Simulation summary

crystal, symmetry, theory, result
PbBeF4, Pnma, r2SCAN+rVV10, V_zz(Pb) -15.6 ×10²¹ V/m²; Pb quadrupolar asymmetry parameter η_Q 0.58; V_zz(Be) 0.07 ×10²¹ V/m²; Be quadrupolar asymmetry parameter η_Q 0.40; magnitude of e²qQ/h at the Be site 0.089 MHz; highest ν_NQR(Be) 0.046 MHz
LaInPo2, Amm2, r2SCAN+rVV10, V_zz(La) 1.67 ×10²¹ V/m²; La quadrupolar asymmetry parameter η_Q 0.19; magnitude of e²qQ/h at the La site 8.29 MHz; highest ν_NQR(La) 1.77 MHz; V_zz(In) -11.6 ×10²¹ V/m²; In quadrupolar asymmetry parameter η_Q 0.49
MgHf2Cu6, P6/mmm, r²SCAN, V_zz(Mg) -0.51 ×10²¹ V/m²; Mg quadrupolar asymmetry parameter η_Q 0.00; magnitude of e²qQ/h at the Mg site 2.46 MHz; highest ν_NQR(Mg) 0.737 MHz; V_zz(Hf) 3.63 ×10²¹ V/m²; Hf quadrupolar asymmetry parameter η_Q 0.00
Y2Co3Ge4, Cmce, r²SCAN, V_zz(Y) -3.90 ×10²¹ V/m²; Y quadrupolar asymmetry parameter η_Q 0.59
CsNiRuBr6, P312, r2SCAN+U+rVV10, V_zz(Cs) -7.92 ×10²¹ V/m²; Cs quadrupolar asymmetry parameter η_Q 0.02; magnitude of e²qQ/h at the Cs site 0.657 MHz; highest ν_NQR(Cs) 0.141 MHz; V_zz(Ni) 0.88 ×10²¹ V/m²; Ni quadrupolar asymmetry parameter η_Q 0.10
MgTi2In3, P4/mmm, r²SCAN, V_zz(Mg) 0.08 ×10²¹ V/m²; Mg quadrupolar asymmetry parameter η_Q 0.00; magnitude of e²qQ/h at the Mg site 0.370 MHz; highest ν_NQR(Mg) 0.111 MHz; V_zz(Ti) 3.43 ×10²¹ V/m²; Ti quadrupolar asymmetry parameter η_Q 0.00
TmAgSe2, P212121, r²SCAN, V_zz(Ag) 6.66 ×10²¹ V/m²; Ag quadrupolar asymmetry parameter η_Q 0.19
Mn2CuZn6, P6/mmm, r²SCAN, V_zz(Mn) -3.24 ×10²¹ V/m²; Mn quadrupolar asymmetry parameter η_Q 0.14; magnitude of e²qQ/h at the Mn site 25.9 MHz; highest ν_NQR(Mn) 7.73 MHz; V_zz(Cu) -1.49 ×10²¹ V/m²; Cu quadrupolar asymmetry parameter η_Q 0.06
C14H11NO3S, P-1, r2SCAN+rVV10, V_zz(N) -6.14 ×10²¹ V/m²; N quadrupolar asymmetry parameter η_Q 0.31; magnitude of e²qQ/h at the N site 3.03 MHz; highest ν_NQR(N) 2.51 MHz; V_zz(S) 15.6 ×10²¹ V/m²; S quadrupolar asymmetry parameter η_Q 0.41
KSrNb2O6F, Immm, r²SCAN, V_zz(K) -2.32 ×10²¹ V/m²; K quadrupolar asymmetry parameter η_Q 0.10; magnitude of e²qQ/h at the K site 3.38 MHz; highest ν_NQR(K) 1.69 MHz; V_zz(Nb) 6.10 ×10²¹ V/m²; Nb quadrupolar asymmetry parameter η_Q 0.21
La3Ru2Ag, P4/mmm, r²SCAN, V_zz(Ru) 2.59 ×10²¹ V/m²; Ru quadrupolar asymmetry parameter η_Q 0.00; magnitude of e²qQ/h at the Ru site 28.9 MHz; highest ν_NQR(Ru) 8.66 MHz; V_zz(Ag) 2.82 ×10²¹ V/m²; Ag quadrupolar asymmetry parameter η_Q 0.00
Ti4Nb2In3, C2/m, r²SCAN, V_zz(Nb) 4.12 ×10²¹ V/m²; Nb quadrupolar asymmetry parameter η_Q 0.97; magnitude of e²qQ/h at the Nb site 31.8 MHz; highest ν_NQR(Nb) 4.88 MHz
LaRh2Ge2, I4/mmm, r²SCAN, V_zz(Ge) 6.04 ×10²¹ V/m²; Ge quadrupolar asymmetry parameter η_Q 0.00; magnitude of e²qQ/h at the Ge site 28.6 MHz; highest ν_NQR(Ge) 4.77 MHz
CrSnF4, C2/c, r2SCAN+U, V_zz(Cr) -3.34 ×10²¹ V/m²; Cr quadrupolar asymmetry parameter η_Q 0.37; magnitude of e²qQ/h at the Cr site 12.1 MHz; highest ν_NQR(Cr) 6.19 MHz; V_zz(Sn) -23.0 ×10²¹ V/m²; Sn quadrupolar asymmetry parameter η_Q 0.28
KCd2GaO4, I-42m, r²SCAN, V_zz(Ga) 0.70 ×10²¹ V/m²; Ga quadrupolar asymmetry parameter η_Q 0.00; magnitude of e²qQ/h at the Ga site 2.89 MHz; highest ν_NQR(Ga) 1.44 MHz; V_zz(O) -7.18 ×10²¹ V/m²; O quadrupolar asymmetry parameter η_Q 0.10
PdCrO4, I41md, r²SCAN, V_zz(Cr) -5.95 ×10²¹ V/m²; Cr quadrupolar asymmetry parameter η_Q 0.16; magnitude of e²qQ/h at the Cr site 21.6 MHz; highest ν_NQR(Cr) 10.8 MHz